| Formula | Symmetry | System | Theory | Remark | Result |
|---|---|---|---|---|---|
| Ti(AsO4)F | C2/c | - | r²SCAN | - | convex hull distance ΔE_hull 0.0 meV per atom; atomisation energy per atom 5.20 eV atom⁻¹; density 3.81 g/cm³ |
| Ca-Ag-Ga compound Ca2AgGa2 | C2/m | - | r²SCAN | metallic, and in good metals electrons carry most of the heat | bulk/shear modulus ratio 2.06; longitudinal acoustic velocity 4.20 km s⁻¹; shear-wave speed c_s 2.28 km s⁻¹; average acoustic velocity 2.54 km s⁻¹; θ_D 263 K; lower limit of lattice thermal conductivity 0.59 W/m-K |
| Nb-Pd compound Nb2Pd | P4/nmm | - | r²SCAN | - | computed VBM–CBM gap 0.00 eV |
| Sc-Au-In compound Sc4AuIn3 | P4/mmm | - | r²SCAN | - | computed band gap with SOC 0.00 eV |
| Sc-Hf-Sn compound ScHf2Sn2 | P4/mbm | - | r²SCAN | - | magnetisation μ_0M 0.065 T; degree of spin polarisation at the Fermi energy -6 % |
| niobium molybdenum sulfide NbMoS4 | R3m | at 3 gigapascals | OFR2 | doubtful: the average over energy may be far from the value at the Fermi level itself, and can even change the other way | density of electronic states g(E) within roughly 0.2 eV on either side of the Fermi level 0.439 states/eV per atom |
| CsRbSbF5 | Amm2 | +1.6% biaxial strain in the (100) plane | LDA | - | computed VBM–CBM gap 4.59 eV |
| ordered Ga0.5Al0.5Sb | P3m1 | - | LDA | - | volume per atom 28.0 A^3/atom |
| ordered Ge0.5Si3Sn0.5C3 | Cm | - | HSE06 | - | density of electronic states g(E) within roughly 0.4 eV on either side of the Fermi level 0.063 states/eV per atom |
| SrCuCmS3 | Cmcm | - | r²SCAN | - | abs(m_s) on Cm (SOC) 6.49 Bohr magnetons |
| barium aluminum borate difluoride (BaAl(BO3)F2) | P-62c | - | an estimate of Ce³⁺'s light (r2SCAN+U ΔSCF and a learned potential's force constants) | - | predicted Stokes shift ΔS of the Ce³⁺ activator 0.89 eV; estimated bandwidth of each component of the Ce³⁺ emission doublet at 300 K 369 meV |
| ordered LiCl0.5I0.25Br0.25 | I-4 | - | LDA | - | CBM effective mass 0.43 m_0 |
| V2IBr5 | P1 | - | r2SCAN+U+rVV10 shifted to the HSE06 gap | - | computed absorption onset relative to the band gap 0.04 eV; absorption coefficient at 589 nm from direct transitions 0.00 per μm; ideal PCE at 0.5 μm absorber thickness (direct transitions only) 16.4 % |
| Sc-Mg-Zn compound ScMg6Zn6 | Immm | - | r²SCAN | - | unscreened intraband plasma energy 4.83 eV; lowest of the three principal unscreened plasma energies 4.05 eV; first (lowest) plasmon energy 12.15 eV; localised surface plasmon Q factor (−ε_1/ε_2) for 633 nm light 0.66; total solar absorptance of an opaque surface 26 %; daylight transmission at 10 nm thickness 13 % |
| Mn-Fe-In compound MnFe2In | Fm-3m | - | LAK | not the ground state | magnetization M 2.33 μB per atom |
| cesium thallium bromide Cs2TlBr5 | Pnma | (001) surface, outermost layer CsBr3, subsurface Tl, from the bulk band edges | r2SCAN+rVV10 | - | valence band maximum below the vacuum level 6.28 eV |
| La-Sc-Pt-Ga compound LaScPt2Ga2 | P-3m1 | - | r²SCAN | - | elastic tensor component C11 207 GPa; elastic tensor component C12 115 GPa; elastic tensor component C13 68.5 GPa; elastic tensor component C33 132 GPa; elastic tensor component C44 18.6 GPa; elastic tensor component C14 5.4 GPa |
| Zr-Co-Ir-Zn compound ZrCoIrZn | F-43m | 193Ir Mössbauer spectrum | r²SCAN | - | Ir Mössbauer isomer shift with respect to iridium metal 0.92 mm/s |
| C7H4N3OTl | P-1 | - | r2SCAN+rVV10 shifted to the HSE06 gap | - | long-wavelength refractive index 1.99; optical dielectric constant 3.98; real part of the complex refractive index at 589 nm 2.11; optical anisotropy Δn in the long-wavelength limit 0.562; birefringence at 589 nm 0.738; Abbe number (ν_d) 9.0 |
| C8H7CoN3OS2 | P-1 | - | r2SCAN+rVV10 | - | bulk/shear modulus ratio 2.74; longitudinal acoustic velocity 3.67 km s⁻¹; shear-wave speed c_s 1.82 km s⁻¹; average acoustic velocity 2.04 km s⁻¹; θ_D 267 K; lower limit of lattice thermal conductivity 0.79 W/m-K |
| bismuth palladium oxide Bi2Pd2O7 | Fd-3m | - | r2SCAN shifted to the HSE06 gap | - | absorption coefficient at 589 nm from direct transitions 3.6 per μm; ideal PCE at 0.5 μm absorber thickness (direct transitions only) 24.2 % |
| Ti-Ir-In compound TiIr2In | I4/mmm | - | PBEsol | - | density of electronic states g(E) within roughly 0.4 eV on either side of the Fermi level 0.319 states/eV per atom |
| barium silver iridium fluoride BaAgIrF6 | P312 | - | r2SCAN+SOC | - | valence-band spin-splitting energy 56 meV; conduction-band spin splitting Δ_c 0.00 meV |
| sodium gadolinium mercury fluoride NaGdHgF6 | P3 | - | r²SCAN | - | hole effective mass in the ab plane 5.7 m_0; c-axis hole mass m_h,c 5.7 m_0 |
| Sc-Co-Ga compound Sc3CoGa2 | Pnma | - | r²SCAN | - | volume per atom 18.6 A^3/atom |
| Ca2Pd3Si5 | Ibam | - | r²SCAN | - | reflectance (λ = 450 nm) 43 %; reflectance (λ = 550 nm) 50 %; reflectance (λ = 633 nm) 55 %; reflectance (λ = 650 nm) 56 % |
| MgS | R3m | holes | r2SCAN+SOC | - | absolute Seebeck coefficient S(T = 600 K) at doping level N = 1e+18 cm⁻³ 758 μV K⁻¹; absolute Seebeck coefficient S(T = 600 K) at doping level N = 1e+19 cm⁻³ 560 μV K⁻¹; absolute Seebeck coefficient S(T = 600 K) at doping level N = 1e+20 cm⁻³ 365 μV K⁻¹ |
| Ti-Co-Ni compound Ti4Co7Ni | P2/m | at 20 gigapascals | r²SCAN | - | volume per atom 11.0 A^3/atom |
| tetradymite (Bi2Te2S) | R-3m | Te on S's site, in the growth that favours it most | r2SCAN+rVV10 with HSE06 band edges | - | defect formation energy at mid-gap 0.30 eV |
| MgSn2S2Se | I4/mmm | - | HSE06 | - | ΔH_f -0.69 eV atom⁻¹ |
| Ta6C5 | C2/m | +2% biaxial strain in the (001) plane | PBEsol | - | lowest Γ-point phonon frequency excluding acoustic modes (imaginary reported as negative) 115.2 cm-1 |
| TaPt2SSe5 | P3m1 | at 2 gigapascals | HISS+SOC | - | density of electronic states g(E) within roughly 0.2 eV on either side of the Fermi level 0.200 states/eV per atom |